Simulation summary

Q: What does DFT-PBEsol give for rhombohedral PSiTl (space group #160)?
A: The lowest zone-center optical phonon frequency (negative if imaginary) is 29.60 cm-1, the direction-averaged CLTE at 300 K is 5.197 ×10⁻⁶ K⁻¹, the linear thermal expansion coefficient perpendicular to the c axis at 300 K is 4.704 ×10⁻⁶ K⁻¹, the αc at 300 K is 6.182 ×10⁻⁶ K⁻¹, the Grüneisen parameter at 300 K is 0.652 and the heat capacity Cp at 300 K is 66.78 J/(mol K).